| Crystal | Symmetry | Theory | Result |
|---|---|---|---|
| Ca₉O₂F₁₄ | No. 147 | r²SCAN | conduction-band effective mass parallel to the ab plane 0.62 mₑ; me*[001] 0.64 mₑ |
| molybdenum sulfide selenide (MoSeS) | No. 164 | r2SCAN+rVV10 | conduction-band effective mass parallel to the ab plane 0.68 mₑ; me*[001] 0.66 mₑ |
| Na₂Dy₂B₂TeO₁₀ | No. 14 | r²SCAN | electron effective mass in a direction tilted 2 degrees from the perpendicular to the ab plane 0.58 mₑ; effective mass of electrons along the crystallographic b axis 0.69 mₑ; electron effective mass in a direction tilted 2 degrees from the a axis 0.96 mₑ |
| MoBr₂Cl | No. 59 | r2SCAN+U+rVV10 | me* along a 0.93 mₑ; me*[001] 1.4 mₑ |